Compound & Space group & Theory & Remark & Enthalpy of formation [eV atom⁻¹] \\
\hline
trigonal CdGa$_{2}$HfO$_{6}$ & P$\bar{3}$m1, trigonal & DFT-r2SCAN & doubtful: it includes the strain energy of another functional's geometry & -2.36 \\